DFT results

amorphous Si71Zr20B9 oxide by r2SCAN+rVV10 (remark: a learned potential made the glass) -> S_vib(300 K) 1.84 k_B per atom, ZPE 99.1 meV/atom